Simulation summary

## trigonal Ag2YBiS4 (space group P3m1, No. 156)
PBE results
volume of the unit cell (Z = 1): 194.6 Å³
volume per atom: 24.33 Å³

## Nd2Ni12As7 (space group P-6)
PBE results
conventional cell volume (21 atoms): 297.4 Å³

## orthorhombic copper indium selenide (space group Pbam, No. 55)
r2SCAN+rVV10 results
unit cell volume (16 atoms): 390.7 Å³

## orthorhombic LuSn2 (space group Cmcm, No. 63)
PET-MAD-S 1.6 (machine-learned potential) results
conventional cell volume: 297.1 Å³
number of atoms in the cell: 12